{"compound": "NiCu₄Au", "space_group": "No. 12", "method": "r2SCAN meta-GGA", "elastic constant (C44) [GPa]": 83.4, "elastic constant (C55) [GPa]": 48.2, "elastic constant (C66) [GPa]": 79.5, "elastic constant (C15) [GPa]": 22.7, "elastic constant (C25) [GPa]": -3.3, "elastic constant (C35) [GPa]": -17.4}
{"compound": "half-Heusler ErNiBi", "method": "LDA+U", "net magnetic moment [μB per atom]": 1.00}
{"compound": "calcium fluorotitanate", "space_group": "No. 225", "system": "electrons", "method": "r²SCAN + spin-orbit coupling", "remark": "The electrons are so heavy that they may hop rather than move in bands, which the calculation assumes", "Seebeck coefficient at 300 K (doping 1e+18 per cm³) [μV/K]": -834, "Seebeck coefficient at 300 K (doping 1e+19 per cm³) [μV/K]": -636, "Seebeck coefficient at 300 K (doping 1e+20 per cm³) [μV/K]": -437, "Seebeck coefficient at 300 K (doping 1e+21 per cm³) [μV/K]": -238}
{"compound": "KOs₂O₆", "space_group": "No. 2", "system": "189Os Mössbauer spectrum", "method": "r2SCAN meta-GGA", "mean isomer shift against a source of ¹⁸⁹Ir [mm/s]": -0.47}
{"compound": "C₁₀H₁₂N₂OS₂", "space_group": "No. 2", "method": "r²SCAN+rVV10", "volume [Å³ per atom]": 10.0}
{"compound": "CuAg₃Si₂Se₆", "space_group": "No. 1", "method": "DFT (PBEsol)", "formation energy [eV per atom]": -0.21}
{"compound": "Ba2YCu4O8", "space_group": "Cmmm", "method": "rev-vdW-DF2", "net magnetic moment [μB per atom]": 0.00}
{"compound": "celsian (barium aluminum silicate)", "method": "r2SCAN meta-GGA", "hole mass (at 10° from a) [m_e]": 16, "hole mass (at 10° from the normal to the ab plane) [m_e]": 48}
{"compound": "AuAsF₆", "space_group": "No. 15", "method": "r2SCAN meta-GGA", "remark": "elastically unstable", "elastic constant (C46) [GPa]": 1.1}
{"compound": "Rb₂SnS₃", "space_group": "No. 12", "method": "r²SCAN+rVV10", "energy above hull [meV/atom]": 0.0, "cohesive energy [eV/atom]": 3.51, "density [g/cm³]": 3.31, "formation energy with spin-orbit coupling [eV/atom]": -1.114}
{"compound": "octalithium plumbate", "space_group": "No. 148", "system": "O self-interstitial, at the allowed chemical potentials that minimize its formation energy", "method": "r²SCAN with HSE06 band edges", "formation energy with Fermi level in mid gap [eV]": 2.28}
{"compound": "Cs₆OCl₄", "space_group": "No. 167", "system": "holes", "method": "r²SCAN + spin-orbit coupling", "remark": "The holes are so heavy that they may hop rather than move in bands, which the calculation assumes", "Seebeck coefficient at 900 K (doping 1e+18 per cm³) [μV/K]": 820, "Seebeck coefficient at 900 K (doping 1e+19 per cm³) [μV/K]": 622, "Seebeck coefficient at 900 K (doping 1e+20 per cm³) [μV/K]": 423, "Seebeck coefficient at 900 K (doping 1e+21 per cm³) [μV/K]": 219}
{"compound": "ZrTa₃C₄", "space_group": "No. 139", "method": "r2SCAN meta-GGA", "volume [Å³ per atom]": 11.5}
{"compound": "C₁₅H₁₄BrN₂O₃V", "space_group": "No. 7", "method": "r²SCAN+rVV10", "nearest neighbours (C–Br) [Å]": 1.90}
{"compound": "Ba₂LaSbO₆", "space_group": "No. 148", "system": "Sb-on-La antisite defect, at the allowed chemical potentials that minimize its formation energy", "method": "r²SCAN with HSE06 band edges", "formation energy with Fermi level in mid gap [eV]": 0.68}
{"compound": "V₅O₉", "space_group": "No. 1", "method": "HSE06 hybrid DFT", "calculated band gap [eV]": 1.38, "experimental value": "V5O9 (phase not stated): band gap = 0.2 eV (insulating phase, below metal-insulator transition)"}
{"compound": "Hf₂TiRu", "space_group": "No. 123", "method": "r2SCAN meta-GGA", "log moment slope with log volume": 0.76, "hydrostatic bulk modulus [GPa]": 137}
{"compound": "lithium triniobate", "space_group": "No. 63", "system": "N substitutional on O, Wyckoff position 4c at (0, 0.79, 0.25)", "method": "r²SCAN with HSE06 band edges", "emission width at 300 K (electron capture at charge 0) [eV]": 0.63}
{"compound": "AgCuIn₂Te₄", "space_group": "No. 82", "method": "r²SCAN+rVV10", "mean phonon frequency (Ag) [cm-1]": 82, "mean phonon frequency (Cu) [cm-1]": 121, "mean phonon frequency (In) [cm-1]": 115, "mean phonon frequency (Te) [cm-1]": 112}
{"compound": "Ti₃Cu₃C", "space_group": "No. 227", "method": "r2SCAN meta-GGA", "shear modulus [GPa]": 83.4, "Young's modulus [GPa]": 215, "Poisson ratio": 0.29, "density [g/cm³]": 6.48, "hydrostatic bulk modulus [GPa]": 172, "universal anisotropy index": 0.03}
{"compound": "Nb₂Ir₃Ru₃", "space_group": "No. 164", "method": "MACE-MPA-0 (machine-learned potential)", "elastic constant C44 [GPa]": 111.9, "Poisson's ratio (Hill average)": 0.313, "longitudinal speed of sound in a polycrystal [km/s]": 5.822, "transverse speed of sound in a polycrystal [km/s]": 3.040, "elastic Debye temperature [K]": 410.1}
{"compound": "bismuth orthoborate", "space_group": "No. 19", "system": "(211) surface", "method": "r2SCAN meta-GGA", "surface energy [J/m²]": 0.58}
{"compound": "BiPTe₂I₂", "space_group": "No. 6", "method": "PET-OMat-S+D3(BJ) (machine-learned potential)", "lowest optical phonon at the zone centre (negative if imaginary) [cm⁻¹]": 43.88}
{"compound": "CsU2O4F5", "space_group": "Cmcm", "method": "r2SCAN meta-GGA", "calculated least direct gap with spin-orbit coupling [eV]": 2.19}